Computed values

When Sc₂IO₆ (#136) is calculated with DFT (r2SCAN), the spectral width of the hyperbolic regime is 0.24 eV and the interband ε2 averaged over 800–2500 nm is 0.05.
When Ca₃ZnSc₃S₈ (#166) is calculated with DFT (r2SCAN), the spectral width of the hyperbolic regime is 0.00 eV and the interband ε2 averaged over 800–2500 nm is 0.40.
We ran DFT (r2SCAN) on SrCaAu₃ (#63) and found that its spectral width of the hyperbolic regime is 0.00 eV and its interband ε2 averaged over 800–2500 nm is 20.
When BaSn₄Bi (#71) is calculated with DFT (r2SCAN), the spectral width of the hyperbolic regime is 0.00 eV and the interband ε2 averaged over 800–2500 nm is 44.
We ran DFT (r2SCAN) on Mg₈Au₂Ga (#71) and found that its spectral width of the hyperbolic regime is 0.00 eV and its interband ε2 averaged over 800–2500 nm is 36.
When CaAg2Si2 (P4/nmm) is calculated with DFT (r2SCAN), the spectral width of the hyperbolic regime is 0.00 eV and the interband ε2 averaged over 800–2500 nm is 28.
We ran DFT (r2SCAN) on Cr2Ni9Sn (P4/mmm) and found that its spectral width of the hyperbolic regime is 0.00 eV and its interband ε2 averaged over 800–2500 nm is 53.
When CaCd₄ (#71) is calculated with DFT (r2SCAN), the spectral width of the hyperbolic regime is 0.00 eV and the interband ε2 averaged over 800–2500 nm is 31.
We ran DFT (r2SCAN) on Mg₂PtCu₃ (#166) and found that its spectral width of the hyperbolic regime is 0.00 eV and its interband ε2 averaged over 800–2500 nm is 60.
We ran DFT (r2SCAN) on Ca₂AgZn₃Al₄ (#115) and found that its spectral width of the hyperbolic regime is 0.00 eV and its interband ε2 averaged over 800–2500 nm is 22.
We ran DFT (r2SCAN) on BaIrInGe (#129) and found that its spectral width of the hyperbolic regime is 0.23 eV and its interband ε2 averaged over 800–2500 nm is 23.
We ran DFT (r2SCAN) on ScCu2Zn (P63/mmc) and found that its spectral width of the hyperbolic regime is 0.00 eV and its interband ε2 averaged over 800–2500 nm is 31.